{"formula": "MnNiZn", "sg": "Imm2", "xc": "r²SCAN", "absorption of a small sphere in water (400 to 700 nm) [μm²/μm³]": 14, "absorption of a small sphere in water (700 to 1350 nm) [μm²/μm³]": 9.0}
{"formula": "orthorhombic Au6Cu6Sc", "sg": "#71", "xc": "r²SCAN", "absorption of a small sphere in water (400 to 700 nm) [μm²/μm³]": 19, "absorption of a small sphere in water (700 to 1350 nm) [μm²/μm³]": 3.4}
{"formula": "tetragonal MgLaSi", "sg": "#129", "xc": "r²SCAN", "absorption of a small sphere in water (400 to 700 nm) [μm²/μm³]": 10, "absorption of a small sphere in water (700 to 1350 nm) [μm²/μm³]": 3.3}
{"formula": "hexagonal Zn5Ba", "sg": "#191", "xc": "r²SCAN", "absorption of a small sphere in water (400 to 700 nm) [μm²/μm³]": 11, "absorption of a small sphere in water (700 to 1350 nm) [μm²/μm³]": 4.5}
{"formula": "hexagonal BiGa5In5", "sg": "#187", "xc": "r²SCAN", "absorption of a small sphere in water (400 to 700 nm) [μm²/μm³]": 5.6, "absorption of a small sphere in water (700 to 1350 nm) [μm²/μm³]": 1.7}
{"formula": "tetragonal HfY4As5", "sg": "#87", "xc": "r²SCAN", "absorption of a small sphere in water (400 to 700 nm) [μm²/μm³]": 11, "absorption of a small sphere in water (700 to 1350 nm) [μm²/μm³]": 6.3}
{"formula": "orthorhombic Ni4ZrSc2Ge4", "sg": "#71", "xc": "r²SCAN", "absorption of a small sphere in water (400 to 700 nm) [μm²/μm³]": 14, "absorption of a small sphere in water (700 to 1350 nm) [μm²/μm³]": 5.0}
{"formula": "hexagonal MnNbP", "sg": "#189", "xc": "r²SCAN", "absorption of a small sphere in water (400 to 700 nm) [μm²/μm³]": 13, "absorption of a small sphere in water (700 to 1350 nm) [μm²/μm³]": 4.1}
{"formula": "monoclinic PtPdMg4", "sg": "#12", "xc": "r²SCAN", "absorption of a small sphere in water (400 to 700 nm) [μm²/μm³]": 24, "absorption of a small sphere in water (700 to 1350 nm) [μm²/μm³]": 3.6}
{"formula": "ScNbMo14", "sg": "Cmmm", "xc": "r²SCAN", "absorption of a small sphere in water (400 to 700 nm) [μm²/μm³]": 9.8, "absorption of a small sphere in water (700 to 1350 nm) [μm²/μm³]": 3.5}
{"formula": "tetragonal Al2InLa2", "sg": "#127", "xc": "r²SCAN", "absorption of a small sphere in water (400 to 700 nm) [μm²/μm³]": 15, "absorption of a small sphere in water (700 to 1350 nm) [μm²/μm³]": 4.1}
{"formula": "monoclinic Sn4BiTeSe2", "sg": "#10", "xc": "r²SCAN+rVV10", "absorption of a small sphere in water (400 to 700 nm) [μm²/μm³]": 8.6, "absorption of a small sphere in water (700 to 1350 nm) [μm²/μm³]": 1.9}
{"formula": "Sc3AlN", "sg": "Pm-3m", "xc": "r²SCAN", "absorption of a small sphere in water (400 to 700 nm) [μm²/μm³]": 13, "absorption of a small sphere in water (700 to 1350 nm) [μm²/μm³]": 2.4}
{"formula": "cubic ReMgPb2O6", "sg": "#225", "xc": "r²SCAN", "absorption of a small sphere in water (400 to 700 nm) [μm²/μm³]": 1.1, "absorption of a small sphere in water (700 to 1350 nm) [μm²/μm³]": 1.0}
{"formula": "hexagonal PtZr6Ge2", "sg": "#189", "xc": "r²SCAN", "absorption of a small sphere in water (400 to 700 nm) [μm²/μm³]": 15, "absorption of a small sphere in water (700 to 1350 nm) [μm²/μm³]": 4.7}
{"formula": "orthorhombic Zn5Pt6Hf", "sg": "#65", "xc": "r²SCAN", "absorption of a small sphere in water (400 to 700 nm) [μm²/μm³]": 14, "absorption of a small sphere in water (700 to 1350 nm) [μm²/μm³]": 5.0}
{"formula": "orthorhombic CuMg2Ca2", "sg": "#72", "xc": "r²SCAN", "absorption of a small sphere in water (400 to 700 nm) [μm²/μm³]": 35, "absorption of a small sphere in water (700 to 1350 nm) [μm²/μm³]": 3.4}
{"formula": "orthorhombic Ga3Pd", "sg": "#63", "xc": "r²SCAN", "absorption of a small sphere in water (400 to 700 nm) [μm²/μm³]": 8.9, "absorption of a small sphere in water (700 to 1350 nm) [μm²/μm³]": 3.2}
{"formula": "orthorhombic Sc4NS3", "sg": "#65", "xc": "r²SCAN", "absorption of a small sphere in water (400 to 700 nm) [μm²/μm³]": 29, "absorption of a small sphere in water (700 to 1350 nm) [μm²/μm³]": 10}
{"formula": "Ca3Pd2Ag7", "sg": "R-3m", "xc": "r²SCAN", "absorption of a small sphere in water (400 to 700 nm) [μm²/μm³]": 35, "absorption of a small sphere in water (700 to 1350 nm) [μm²/μm³]": 3.7}
{"formula": "Zr2SnSb3", "sg": "P-4m2", "xc": "r²SCAN", "absorption of a small sphere in water (400 to 700 nm) [μm²/μm³]": 9.2, "absorption of a small sphere in water (700 to 1350 nm) [μm²/μm³]": 4.2}
{"formula": "rhombohedral Mo6ScS8", "sg": "#148", "xc": "r²SCAN", "absorption of a small sphere in water (400 to 700 nm) [μm²/μm³]": 8.6, "absorption of a small sphere in water (700 to 1350 nm) [μm²/μm³]": 2.2}
{"formula": "orthorhombic In2ZnBa3", "sg": "#65", "xc": "r²SCAN", "absorption of a small sphere in water (400 to 700 nm) [μm²/μm³]": 33, "absorption of a small sphere in water (700 to 1350 nm) [μm²/μm³]": 6.8}
{"formula": "orthorhombic PtIrMoV", "sg": "#47", "xc": "r²SCAN", "absorption of a small sphere in water (400 to 700 nm) [μm²/μm³]": 7.7, "absorption of a small sphere in water (700 to 1350 nm) [μm²/μm³]": 3.5}